First-principles data

Compound	Space group	Method	Result
Zr2Al4C5	#166	r2SCAN+rVV10	solar absorptance αs (flat surface) 64 %; −ε1/ε2 at 633 nm 0.00; optical reflectivity at a wavelength of 633 nm 46 %
NaTlZn2F6	#26	DFT-r2SCAN	mass per unit volume 6.00 g/cm^3; signed distance to the hull of all other phases (positive above) 29 meV/atom; cohesive energy of the solid 3.67 eV/atom